Computed values

Compound  Symmetry  Method  Result
InGa₃Al₃P₇  R3m  PBEsol  Debye temperature ΘD from the average sound velocity 433.1 K; hole eff. mass (directional harmonic avg.) 0.347 m_0
ZnBe₄S₂Se₃  Imm2  PBEsol  Debye temperature ΘD from the average sound velocity 456.5 K
Nb₂CP₂  C2/m  rVV10  Debye temperature ΘD from the average sound velocity 576.4 K
Cs₂KHSe₂O₈  C2/m  MACE-MPA-0 (machine-learned potential)  Debye temperature ΘD from the average sound velocity 183.3 K
Ga₅AlAs₄Sb₂  Pmm2  MACE-MPA-0 (machine-learned potential)  Debye temperature ΘD from the average sound velocity 270.6 K
NbMo₅PtIr  Pmm2  PBEsol  Debye temperature ΘD from the average sound velocity 375.4 K
NbCo2B4  Immm  r²SCAN  Debye temperature ΘD from the average sound velocity 876.5 K
GaAsO₄ (gallium(III) arsenate)  I4̄  r²SCAN  Debye temperature ΘD from the average sound velocity 271.2 K
Sc5Ga3N8  P4mm  PBEsol  Debye temperature ΘD from the average sound velocity 778.7 K
ordered MgSe₀.₅Te₀.₅  R3̄m  HSE06  Debye temperature ΘD from the average sound velocity 333.7 K
ZrTiMo2Si2  Pmn21  PBEsol  Debye temperature ΘD from the average sound velocity 519.9 K
BaCa₂SeO₆  R3̄  PBEsol  Debye temperature ΘD from the average sound velocity 429.2 K
KNaAsH  P3m1  PBEsol  Debye temperature ΘD from the average sound velocity 219.8 K
BeCdSiO4  I-4  PBEsol  Debye temperature ΘD from the average sound velocity 510.5 K
YAgSn  P6̄m2  PBEsol  Debye temperature ΘD from the average sound velocity 288.8 K